Formula & Symmetry & Method & Mean linear thermal expansivity at 300 K [ppm/K] & Grüneisen γ(300 K) & Isobaric heat capacity Cp at T = 300 K [J/(mol K)] & 298.15 K entropy [J/(mol K)] \\
\hline
A15 Mo3Ge & Pm-3n & DFT-r2SCAN & 6.393 & 1.881 & 94.64 & 114.32 \\
Nb3Ru & Pm-3n & PET-OMAD-S (machine-learned potential) & 6.108 & 1.478 & 96.08 & 137.16 \\
chalcopyrite CuBSe2 & I-42d & DFT-PBEsol & 7.921 & 1.133 & 85.44 & 108.08 \\
Ba2CaSi6 & R-3 & DFT-PBEsol & 10.43 & 1.109 & 206.82 & 271.62 \\